First-principles data

When Y₂Au/InGaP₂(001) is calculated with r2SCAN with HSE06 band edges (remark: this method failed its lab check), the electron injection barrier is 0.25 eV and the hole injection barrier is 1.49 eV.
When SrGaSn5 in Cm is calculated with PBEsol, the mean atomic volume is 29.7 Å^3/atom.
We ran HSE06 on Hf on Si's site next to interstitial K in alpha-quartz SiO2 in P3221 and found that its binding energy of the complex for (Hf_Si-Kᵢ)⁺ formed from Hf_Si⁰ + Kᵢ⁺ (isolated defects minus complex) is 0.27 eV.
We ran r²SCAN on copper(I) tetracyanoborate in No. 215 and found that its mass per unit volume is 1.90 g/cm3, its energy relative to the most stable decomposition products is 492 meV/atom and its cohesive energy per atom is 5.76 eV atom⁻¹. In the lab, CuBC4N4 (P-43m) shows a density of 1.849 g/cm³ (from X-ray cell).
We ran LDA on Ru3Ir2Cu2 in R-3m and found that its theoretical band gap Eg is 0.00 eV.
We ran HSE06 on the S_Si defect in ordered Ge₀.₅Si₀.₅S₂ in No. 82 and found that its charge-state transition level (+/2+) referenced to the VBM is 0.74 eV, its charge-state transition level (+/2+) under the CBM is 2.84 eV, its charge-state transition level (0/+) referenced to the VBM is 1.32 eV, its charge-state transition level (0/+) under the CBM is 2.26 eV, its charge-state transition level (−/0) referenced to the VBM is 2.39 eV and its charge-state transition level (−/0) under the CBM is 1.19 eV.
We ran r²SCAN on VAu₂ in No. 71 and found that its elastic tensor component C44 is 78.2 GPa, its elastic tensor component C55 is 68.0 GPa and its elastic tensor component C66 is 100 GPa.
When Sc3Ru2Zn in P4/mmm is calculated with r²SCAN, the ρa(300 K) is 11 μΩ cm and the c-axis resistivity at room temperature is 12 μΩ cm.
We ran r²SCAN on Sc₅NSe₄ in No. 87 and found that its elastic tensor component C16 is 2.3 GPa.
We ran r²SCAN on La4Rh2Ga in Cc and found that its elastic shear modulus is 18.0 GPa, its Young's modulus (Y) is 48.4 GPa, its negative ratio of transverse to axial strain is 0.34, its mass per unit volume is 7.24 g/cm3, its bulk modulus (K) is 50.7 GPa and its A^U is 0.08.
We ran r²SCAN on RaPbTeO₆ (112̄0) in No. 149 (11.0 Å film) (remark: doubtful: the cell isn't fully relaxed) and found that its E_surf is 0.90 J m⁻².
When Sn vacancy in MgSnAsP in I212121 (in the growth that favours it most) is calculated with r2SCAN+rVV10 with HSE06 band edges (remark: further charges may be stable), the defect formation energy at the valence band maximum (q = -4) is 9.77 eV.
We ran r²SCAN on ScAgGa in P63/mmc and found that its PDOS(EF) of scandium 3d orbitals per eV per atom of Sc is 1.09, its PDOS(EF) of silver 4d orbitals per eV per atom of Ag is 0.10, its PDOS(EF) of gallium 4s orbitals per eV per atom of Ga is 0.019 and its PDOS(EF) of gallium 4p orbitals per eV per atom of Ga is 0.42.
When the O_F defect in BaSF in No. 12 is calculated with r2SCAN with HSE06 band edges (remark: further charges may be stable), the zero-phonon line for electron capture in charge state 0 is 2.69 eV, the relaxation energy for electron capture in charge state 0 is 0.67 eV, the average phonon energy ⟨ħω⟩ for electron trapping at a defect of charge 0 is 43 meV, the HR factor S, lower limit (e⁻ capture, charge state 0) is 15.8, the configuration-coordinate crossing-point barrier for electron capture by the 0 charge state is 1.51 eV and the emission maximum assuming radiative electron capture by a center of charge 0 is 2.02 eV.
When a Li_Ga-P_N pair in wurtzite gallium(III) nitride in No. 186 is calculated with HSE06 (remark: Li_Ga–P_N can rearrange into a lower defect), the binding energy of the complex for (Li_Ga-P_N)⁻ formed from Li_Ga⁻ + P_N⁰ (isolated defects minus complex) is 1.04 eV and the binding energy of the complex for (Li_Ga-P_N)²⁻ formed from Li_Ga²⁻ + P_N⁰ (isolated defects minus complex) is 0.27 eV.
When CaCdO2 in P4/mmm is calculated with r2SCANh, the ε(0) is 15.5.
When cubic SrN₂O₆(110) grown on orthorhombic Sr₂Ta₂O₇(010) is calculated with r2SCAN+rVV10 with HSE06 band edges, the valence band offset ΔEv (positive if lower in Sr₂Ta₂O₇) is -1.52 eV and the conduction band offset ΔEc (positive if lower in Sr₂Ta₂O₇) is -0.0915 eV.
We ran r²SCAN on Fr₂Rb₃IO₆ in No. 12 and found that its effective electron mass along a* is 0.38 m0, its electron mass parallel to the b-axis is 0.39 m0 and its electron m* (∥ c) is 0.39 m0.
When InVO4 in Cmcm is calculated with r²SCAN, the shear modulus (VRH average) is 45.73 GPa, the Young's modulus E in the Hill approximation is 116.9 GPa, the Voigt-Reuss-Hill Poisson ratio ν_VRH is 0.278, the longitudinal acoustic velocity (polycrystalline average) is 5.643 km/s, the aggregate shear-wave velocity VS is 3.128 km/s and the Debye temperature from elastic constants is 434.6 K.
We ran r²SCAN on LaTiVO6 in P3 and found that its ΔE_hull is 94 meV/atom, its cohesive energy per atom is 6.58 eV atom⁻¹ and its mass per unit volume is 4.79 g/cm3.
When Ba2Ga6O11 in Pnnm is calculated with r²SCAN, the wavenumber of the most intense infrared band is 371 cm-1, the maximum IR mode intensity is 830 km/mol, the summed IR intensity ΣI_IR is 11488 km/mol and the max. polar LO freq. is 804 cm-1.
We ran HSE06 with spin–orbit coupling on electrons in ZnBeSe2 in Cm and found that its Seebeck coefficient (1e+18 cm⁻³ doping, 300 K) is -440 uV/K, its Seebeck coefficient (1e+19 cm⁻³ doping, 300 K) is -263 uV/K, its Seebeck coefficient (1e+20 cm⁻³ doping, 300 K) is -117 uV/K and its Seebeck coefficient (1e+21 cm⁻³ doping, 300 K) is -30 uV/K.
When CrMn₂Ga in No. 225 (+2.4% biaxial strain in the (001) plane) is calculated with PBEsol (remark: doubtful), the frequency of the lowest Γ-point optical mode (negative values denote imaginary frequencies) is 95.44 cm-1.
When n-type carriers in ZrPtSi in No. 62 is calculated with HSE06 with spin–orbit coupling, the Seebeck coefficient (1e+18 cm⁻³ doping, 900 K) is -21 uV/K, the Seebeck coefficient (1e+19 cm⁻³ doping, 900 K) is -22 uV/K, the Seebeck coefficient (1e+20 cm⁻³ doping, 900 K) is -32 uV/K and the Seebeck coefficient (1e+21 cm⁻³ doping, 900 K) is -60 uV/K.